Computed values

| compound | symmetry | case | method | result |
|---|---|---|---|---|
| Pt2AuBi4 | Fd-3m | - | r²SCAN+rVV10 | permittivity at 633 nm (ε1) 4.7; permittivity at 633 nm (ε2) 29 |
| Rh4SnSi3 | Pm | - | DFT (r2SCAN) | unscreened plasma energy of free electrons 3.46 eV; least unscreened plasma energy over polarisations 1.70 eV; lowest plasmon 20.03 eV; sunlight absorbed by an opaque piece 52 %; daylight through a 10 nm film 22 %; width of hyperbolic range 0.26 eV |
| Hg2GeSe4 | I-4 | temperature: 300 K | r²SCAN+rVV10 | cubic forces at classical thermal displacements percent of harmonic 21; four phonon percent of heat carrying phonons scattering 19; tunnelling percent of conductivity 7 |
| SrCdGe | Pnma | electrons | HSE06 + SOC | Seebeck coefficient at 300 K (doping 1e+18 per cm³) -28 μV/K; Seebeck coefficient at 300 K (doping 1e+19 per cm³) -30 μV/K; Seebeck coefficient at 300 K (doping 1e+20 per cm³) -42 μV/K; Seebeck coefficient at 300 K (doping 1e+21 per cm³) -38 μV/K |
| YPd3Sn2 | P6_3/mmc | - | DFT (r2SCAN) | plasma frequency 4.97 eV; rms Fermi velocity 5.87 ×10⁵ m/s; resistivity times mean free path 12.8 ×10⁻¹⁶ Ω m²; lowest plasma frequency 4.66 eV; highest plasma frequency 5.12 eV; resistivity times mean free path along best axis 12.5 ×10⁻¹⁶ Ω m² |
| RbPb2PuBr8 | P2/m | - | r²SCAN+rVV10 | sizes of spin moments (with spin-orbit coupling, Pu) 4.64 μB; net spin moment (with spin-orbit coupling) 4.86 μB per formula unit |
| GaSi3C3N | Pm | - | r²SCAN shifted to the HSE06 gap | refractive index at long wavelengths 2.43; electronic permittivity 5.91; refractive index at 589 nm 2.50; birefringence at long wavelengths 0.052; birefringence at 589 nm 0.058; Abbe number 31 |
| Th2Bi3Te | P4mm | spin-orbit: if heavy | the Boltzmann equation for a metal (on r²SCAN's electron-phonon coupling, with PBEsol's spin-orbit correction) | phonon-limited resistivity at 300 K 22.37 μΩ cm; phonon-limited resistivity at 300 K along the best direction in r2SCAN, with any correction for spin-orbit coupling 15.02 μΩ cm; ratio of the highest to the lowest resistivity by direction in r2SCAN, with any correction for spin-orbit coupling 71.20; mean free path of electrons at 300 K in r2SCAN, with any correction for spin-orbit coupling 11.7 nm; Drude lifetime of the electrons at 300 K in r2SCAN, with any correction for spin-orbit coupling 13.5 fs; resistivity at 300 K of a square wire 8 nm wide in r2SCAN, with any correction for spin-orbit coupling 39.2 μΩ cm |
| Mg4Pd2Sn3 | C2/m | - | DFT (r2SCAN) | volume 20.5 Å³ per atom |
| BaSr2Ti2O7 | I4/mmm | - | DFT (r2SCAN) | formation energy -3.37 eV per atom |
| CuAlTeS | I2_12_12_1 | conduction-band electrons | r²SCAN + SOC | highest power factor over relaxation time (300 K) 2.0 ×10¹⁰ W/(m K² s); highest power factor over relaxation time (600 K) 5.5 ×10¹⁰ W/(m K² s); highest power factor over relaxation time (900 K) 15 ×10¹⁰ W/(m K² s) |
| La2PdZn3Ga4 | P-4m2 | - | DFT (r2SCAN) | field gradient Vzz (La) 4.06 ×10²¹ V/m²; field gradient's asymmetry (La) 0.69; quadrupole coupling size (La) 20.2 MHz; highest NQR line (La) 4.12 MHz; field gradient Vzz (Pd) -1.29 ×10²¹ V/m²; field gradient's asymmetry (Pd) 0.00 |